DFT results

Compound	Symmetry	Functional	Remark	Result
Y2CSe	R-3m	DFT-r2SCAN	without scattering by electrons	lattice thermal conductivity along a at 300 K by the Boltzmann equation in r2SCAN 9.49 W/(m K); lattice thermal conductivity along b at 300 K by the Boltzmann equation in r2SCAN 9.49 W/(m K); lattice thermal conductivity along c at 300 K by the Boltzmann equation in r2SCAN 9.80 W/(m K); mean lattice thermal conductivity with one isotope of each element at 300 K by the Boltzmann equation in r2SCAN 9.97 W/(m K); lattice thermal conductivity in its best direction at 300 K by the Boltzmann equation in r2SCAN 9.80 W/(m K)
AgMg2InSe4	Cm	r2SCAN+rVV10	-	lattice thermal conductivity along a at 300 K by the Boltzmann equation in r2SCAN 0.82 W/(m K); lattice thermal conductivity along b at 300 K by the Boltzmann equation in r2SCAN 1.50 W/(m K); lattice thermal conductivity along c at 300 K by the Boltzmann equation in r2SCAN 1.02 W/(m K); free path beyond which half of the heat is carried at 300 K by the Boltzmann equation in r2SCAN 6.8 nm; mean lattice thermal conductivity with one isotope of each element at 300 K by the Boltzmann equation in r2SCAN 1.14 W/(m K); share of the heat-carrying phonons' scattering that is by four-phonon collisions at 300 K by the Boltzmann equation in r2SCAN 30.0 %
CaPt3O6	Immm	DFT-r2SCAN	without scattering by electrons	lattice thermal conductivity along a at 300 K by the Boltzmann equation in r2SCAN 37.67 W/(m K); lattice thermal conductivity along b at 300 K by the Boltzmann equation in r2SCAN 7.51 W/(m K); lattice thermal conductivity along c at 300 K by the Boltzmann equation in r2SCAN 11.25 W/(m K); mean lattice thermal conductivity with one isotope of each element at 300 K by the Boltzmann equation in r2SCAN 19.06 W/(m K); lattice thermal conductivity in its best direction at 300 K by the Boltzmann equation in r2SCAN 37.67 W/(m K)
Cu2HgSiSe3S	Cm	DFT-r2SCAN	-	lattice thermal conductivity along a at 300 K by the Boltzmann equation in r2SCAN 1.43 W/(m K); lattice thermal conductivity along b at 300 K by the Boltzmann equation in r2SCAN 1.37 W/(m K); lattice thermal conductivity along c at 300 K by the Boltzmann equation in r2SCAN 1.20 W/(m K); free path beyond which half of the heat is carried at 300 K by the Boltzmann equation in r2SCAN 56.9 nm; mean lattice thermal conductivity with one isotope of each element at 300 K by the Boltzmann equation in r2SCAN 1.31 W/(m K); share of the heat-carrying phonons' scattering that is by four-phonon collisions at 300 K by the Boltzmann equation in r2SCAN 23.4 %
BaSnSi3O9	P-6c2	DFT-r2SCAN	-	lattice thermal conductivity along a at 300 K by the Boltzmann equation in r2SCAN 2.87 W/(m K); lattice thermal conductivity along b at 300 K by the Boltzmann equation in r2SCAN 2.87 W/(m K); lattice thermal conductivity along c at 300 K by the Boltzmann equation in r2SCAN 4.48 W/(m K); free path beyond which half of the heat is carried at 300 K by the Boltzmann equation in r2SCAN 32.9 nm; mean lattice thermal conductivity with one isotope of each element at 300 K by the Boltzmann equation in r2SCAN 3.45 W/(m K); share of the heat-carrying phonons' scattering that is by four-phonon collisions at 300 K by the Boltzmann equation in r2SCAN 8.0 %
CdZn2Se3	Cc	r2SCAN+rVV10	-	lattice thermal conductivity along a at 300 K by the Boltzmann equation in r2SCAN 6.21 W/(m K); lattice thermal conductivity along b at 300 K by the Boltzmann equation in r2SCAN 5.48 W/(m K); lattice thermal conductivity along c at 300 K by the Boltzmann equation in r2SCAN 5.90 W/(m K); free path beyond which half of the heat is carried at 300 K by the Boltzmann equation in r2SCAN 143.9 nm; mean lattice thermal conductivity with one isotope of each element at 300 K by the Boltzmann equation in r2SCAN 5.92 W/(m K); share of the heat-carrying phonons' scattering that is by four-phonon collisions at 300 K by the Boltzmann equation in r2SCAN 15.9 %
half-Heusler TaRuSb	-	DFT-r2SCAN	-	lattice thermal conductivity along a at 300 K by the Boltzmann equation in r2SCAN 22.43 W/(m K); lattice thermal conductivity along b at 300 K by the Boltzmann equation in r2SCAN 22.43 W/(m K); lattice thermal conductivity along c at 300 K by the Boltzmann equation in r2SCAN 22.43 W/(m K); free path beyond which half of the heat is carried at 300 K by the Boltzmann equation in r2SCAN 55.3 nm; mean lattice thermal conductivity with one isotope of each element at 300 K by the Boltzmann equation in r2SCAN 22.74 W/(m K); share of the heat-carrying phonons' scattering that is by four-phonon collisions at 300 K by the Boltzmann equation in r2SCAN 3.0 %
BaGa4O7	C2/c	DFT-r2SCAN	-	lattice thermal conductivity along a at 300 K by the Boltzmann equation in r2SCAN 3.99 W/(m K); lattice thermal conductivity along b at 300 K by the Boltzmann equation in r2SCAN 3.70 W/(m K); lattice thermal conductivity along c at 300 K by the Boltzmann equation in r2SCAN 6.09 W/(m K); free path beyond which half of the heat is carried at 300 K by the Boltzmann equation in r2SCAN 54.9 nm; mean lattice thermal conductivity with one isotope of each element at 300 K by the Boltzmann equation in r2SCAN 4.64 W/(m K); share of the heat-carrying phonons' scattering that is by four-phonon collisions at 300 K by the Boltzmann equation in r2SCAN 12.3 %